DFT-LDA run on hexagonal close-packed Zr, (11-20)-oriented surface, 4.8 Å film finished: electron work function = 3.51 eV; vs experiment: Zr (P63/mmc): work function = 4.1 eV (thermionic emission)